DFT results

PBE+U run on hexagonal Cr3LuLa2O9 in P63cm finished: volume of the unit cell = 409.5 Å³, number of formula units Z = 2, volume per atom = 13.65 Å³